DFT results

When rhombohedral Mn2AlCr3S8 (R-3m, no. 166) is calculated with r²SCAN, the hydrostatic pressure coefficient of the energy gap is -11.3 meV/GPa, the calculated dE_g/d ln V is 1.00 eV, the calculated volume deformation potential of the minimum direct band gap is 3.30 eV, the logarithmic derivative of the magnetic moment with respect to volume is 0.29 and the bulk modulus (K) is 89.0 GPa.